{"compound": "Hf2ZrTi3C2N4", "space_group": "Amm2, #38", "method": "DFT-PBE", "volume of the conventional unit cell (24 atoms) [Å³]": 266.1}
{"compound": "InGaS3", "space_group": "P6_1, #169", "method": "PET-MAD-S 1.6 (machine-learned potential)", "unit cell volume [Å³]": 712.2, "number of atoms in the cell": 30, "volume per atom [Å³]": 23.74}
{"compound": "Li2TbTl", "space_group": "Fm-3m, #225", "method": "DFT-PBEsol", "volume of the conventional unit cell (16 atoms) [Å³]": 309.6}
{"compound": "Cr3VS6", "space_group": "Imm2, #44", "method": "DFT (r2SCAN)", "conventional cell volume (Z = 8) [Å³]": 1504}
{"compound": "L12 Ni3Ge", "method": "CHGNet 0.3.0 (machine-learned potential)", "unit cell volume [Å³]": 45.44, "number of atoms in the cell": 4}
{"compound": "Nb6Mo5Os", "space_group": "Immm, #71", "method": "DFT (r2SCAN)", "unit-cell volume [Å³]": 397.2, "number of formula units Z": 2, "volume per atom [Å³]": 16.55}
{"compound": "Cu2Ag6Zn3Si2", "space_group": "Pmma", "method": "DFT (r2SCAN)", "conventional cell volume (Z = 2) [Å³]": 402.5}
{"compound": "Ti2NbPd", "space_group": "Fm-3m", "method": "r²SCAN+rVV10", "volume of the conventional unit cell (16 atoms) [Å³]": 253.4, "volume per atom [Å³]": 15.84}
{"compound": "BaCuScTe3", "space_group": "Cmcm", "method": "r²SCAN+rVV10", "conventional cell volume [Å³]": 695.5, "number of atoms in the cell": 24}
{"compound": "CsTlO2", "space_group": "Pbca", "method": "DFT (r2SCAN)", "volume of the unit cell [Å³]": 1427, "number of atoms in the cell": 64}
{"compound": "MgZn3Ga2P2N8", "space_group": "P1, #1", "method": "hybrid DFT (HSE06)", "volume of the unit cell (16 atoms) [Å³]": 171.4, "volume per atom [Å³]": 10.71}
{"compound": "SrCaMo2O8", "space_group": "I-4, #82", "method": "DFT-PBEsol", "unit cell volume [Å³]": 325.4, "number of formula units Z": 2}
{"compound": "SrY5V6O24", "space_group": "I-4m2, #119", "method": "r²SCAN+U", "cell volume [Å³]": 983.5, "number of formula units Z": 2}
{"compound": "BaCuGeN", "space_group": "P4/nmm", "method": "DFT-PBEsol", "unit cell volume [Å³]": 148.7, "number of formula units Z": 2}
{"compound": "Zn2Ga", "space_group": "Fd-3m, #227", "method": "DFT (r2SCAN)", "unit cell volume [Å³]": 384.2, "number of atoms in the cell": 24}
{"compound": "K3ClBr2", "space_group": "P-3m1, #164", "method": "DFT (r2SCAN)", "unit cell volume (Z = 1) [Å³]": 206.3, "volume per atom [Å³]": 34.38}